Computed values

amorphous La59Ta31Zr5Te5 oxide by r²SCAN+rVV10 (remark: a learned potential made the glass; this method failed its lab check; its conductivities tend to be low) → thermal conductivity at 300 K from Allen-Feldman theory 0.687 W m-1 K-1, thermal diffusivity (300 K) 0.316 mm²/s
AlIn2N3 [P3m1], -2% biaxial strain in the (0001) plane by DFT-PBEsol → lowest zone-center optical phonon frequency (negative if imaginary) 66.05 cm-1, orientation-averaged phonon thermal conductivity at 300 K 63.96 W m-1 K-1, lattice thermal conductivity κ⊥ (normal to c) at 300 K 73.60 W m-1 K-1, c-axis κ_lat at 300 K 44.70 W m-1 K-1, Tr(κL)/3 at 300 K with zero isotopic mass variance 64.41 W m-1 K-1
Ca3Fe2O12W2 [Pm] by r²SCAN+U → me* 2.30 m_0
BeHPSr [P3m1] by DFT-HSE06 → lowest zone-center optical phonon frequency (negative if imaginary) 190.8 cm-1
SrB4O7 [Pmn21], neutral O vacancy, site 4b at 0.14 0.73 0.13, O-rich by DFT-r2SCAN → E_form 6.31 eV
C4CoLa2 [Ibam] by DFT-r2SCAN → normalized volume derivative of the magnetic moment, (V/M)(dM/dV) 3.04, B 114 GPa
Ag2HgS3SiTe [Cm] by HSE06 + SOC → thermopower S (undoped, best-conducting direction, 600 K) -230 uV/K, thermopower S (undoped, best-conducting direction, 900 K) -147 uV/K, undoped Seebeck coefficient along the second-best conducting direction at 600 K -824 uV/K, undoped Seebeck coefficient along the second-best conducting direction at 900 K -574 uV/K, Seebeck coefficient S of the undoped material at 600 K along the principal axis of lowest conductivity -604 uV/K, Seebeck coefficient S of the undoped material at 900 K along the principal axis of lowest conductivity -423 uV/K
As4IrRh3Ti4 [P-43m] by MN15-L → theoretical lowest direct band-gap energy E_dir 1.142 eV
Rh4TiZn3 [P4/mmm] by DFT-r2SCAN → Ti 3d partial density of states at the Fermi level per eV per Ti atom 0.37, Rh 4d partial density of states at the Fermi level per eV per Rh atom 0.40, Zn 3d partial density of states at the Fermi level per eV per Zn atom 0.013
O8Sr6Zr [Fm-3m], hydrogen interstitial (H_i) by r²SCAN with HSE06 band edges → (+1/-1) defect level above the top of the valence band 3.70 eV, (+1/-1) defect level below the bottom of the conduction band 1.60 eV
Al2In3Sb6Ti [Pmm2] by DFT (LDA) → density of states within about 0.4 eV of the Fermi energy 0.342 states/eV per atom, spin polarization near EF 61.40 %, max. atomic spin moment ms 0.974 μB
CrN2 [P-6m2] by DFT-r2SCAN → ω_max 1157 cm-1, ⟨ωph⟩ 605 cm-1, Debye characteristic temperature from the first moment of the phonon spectrum 1161 K, widest phononic band gap 219 cm-1, ZPE 112.6 meV per atom, cV(298 K) 0.500 J/g·K
Ag3F7Pt [Cm] by DFT-r2SCAN → maximum e33 over all directions 0.46 C m⁻², magnitude of dh 5.5 pC/N, largest longitudinal piezoelectric voltage constant 324 mV m/N, highest thickness coupling coefficient k_t² 4.9 %, largest effective e31 of a substrate-clamped film 0.99 C m⁻², max. energy harvesting FoM 11.8 GPa
As4Mg5Rb2 [Cmcm], rubidium interstitial (Rb_i), in the growth that favours it most by r²SCAN+rVV10 with HSE06 band edges → formation energy E_f of the defect with charge +1 for a Fermi level at the top of the valence band 1.63 eV, formation energy E_f of the defect with charge 0 for a Fermi level at the top of the valence band 3.71 eV
CuY2Zn [P4/mmm] by DFT-r2SCAN → color coordinate L* 73, a* (CIELAB colour) 2, colour coordinate b* 5, C*ab 6
Ca5N2S2 [C2/m], at 300 K by DFT-r2SCAN → 3rd-order/2nd-order force ratio in percent for thermal displacements with classical statistics 16, four-phonon percentage of the total scattering rate of heat-carrying phonons 11, tunnelling contribution as a percentage of thermal conductivity 10
BiO4Sb [Cmmm] by DFT-PBEsol → modulus of rigidity (Hill average) 59.92 GPa, VRH Young's modulus 159.2 GPa, VRH Poisson's ratio 0.329, aggregate compressional wave velocity VP 5.542 km/s, S-wave velocity of the polycrystalline material 2.801 km/s
Al4P4SZn [R3m] by vdW-DF-C09 (remark: doubtful: it includes the strain energy of another functional's geometry) → heat of formation -0.66 eV/atom
NiPd2Ti [P4/mmm] by DFT-r2SCAN → heat of formation -0.54 eV/atom
Cl6MoNa3 [P-31c] by r²SCAN+U+rVV10 → local magnetic moment on Mo 2.17 μB
Ce2N5TiZr [Cmc21] by DFT-r2SCAN → NN Ti–N separation 1.91 Å, NN Zr–N separation 2.16 Å, NN Ce–N separation 2.31 Å
baddeleyite (O2Zr), carbon substituting for oxygen (CO) by DFT-HSE06 (remark: C_O(+6) may not be converged) → total magnetisation (charge state +6) 0 μB
Ge13Os4Pr3 [Pm-3n] by DFT-r2SCAN → V/N 19.2 Å³ per atom
CrGaSe8V3 [R3m] by DFT-r2SCAN → in-plane electron effective mass m*ab 0.43 m_0, me* along c 0.39 m_0
CrInMnO4 [Imma] by r²SCAN+U → 11 component of the elastic stiffness tensor in Voigt notation 244 GPa, 12 component of the elastic stiffness tensor in Voigt notation 100 GPa, 13 component of the elastic stiffness tensor in Voigt notation 117 GPa, 22 component of the elastic stiffness tensor in Voigt notation 264 GPa, 23 component of the elastic stiffness tensor in Voigt notation 146 GPa, 33 component of the elastic stiffness tensor in Voigt notation 227 GPa
Al2CMo3 [P4132] by DFT-r2SCAN → R(450 nm) 48 %, R(550 nm) 50 %, R(633 nm) 58 %, R(650 nm) 59 %
AuCu3-type NpPd3 by DFT-r2SCAN → size of the spin moment per neptunium atom with spin-orbit interaction included 3.04 μB
Li2InAlS2Se2 [P1] by DFT-HSE06 → lowest zone-center optical phonon frequency (negative if imaginary) 84.93 cm-1
Y3ZnGa12 [P4/mmm] by DFT-r2SCAN → mean Y Bader volume 15.4 Å3, mean Zn Bader volume 14.8 Å3, mean Ga Bader volume 19.8 Å3
Lu4ScTl5 [P4/mmm] by PET-OMat-S (machine-learned potential) (remark: doubtful: it relaxed to a cell whose proportions differ from the given one's by over 8%) → heat of formation -0.26 eV/atom
Cu3Hf2Pt3 [Pmmm], at 3 GPa by DFT-PBEsol → density of states within about 0.2 eV of the Fermi energy 0.703 states/eV per atom
F6In3KO2 [P-3m1] by DFT-r2SCAN → theoretical smallest direct band-gap energy Eg,dir 3.71 eV